Computed values

crystal	symmetry	theory	permittivity at 633 nm (ε1)	permittivity at 633 nm (ε2)
Sc6YTe8	Fm-3m, no. 225	r2SCAN+rVV10	5.2	4.0
GaNi3Ca3	Cmcm, no. 63	r2SCAN	-5.0	14
Pd4Sr4Si	P42/n, no. 86	r2SCAN	-4.4	11
Pd12P5	I4/m, no. 87	r2SCAN	-0.29	19
Rh3HfLa2As4	P-4m2, no. 115	r2SCAN	5.5	16
Ga2Cu2ScCa	P-3m1, no. 164	r2SCAN	1.7	16
Pt4La2Sb3As	P-4m2, no. 115	r2SCAN	3.4	17
Ga3CoLa3Ge2	P-62m, no. 189	r2SCAN	7.0	31
BiIr2Ca5	I4/mcm, no. 140	r2SCAN	3.8	10
ZnPdIrHf	I-4m2, no. 119	r2SCAN	1.5	19
ScGeTe3	P21/m	r2SCAN+rVV10	13	9.7
BaNiSi	P4/nmm	r2SCAN+rVV10	-1.0	8.3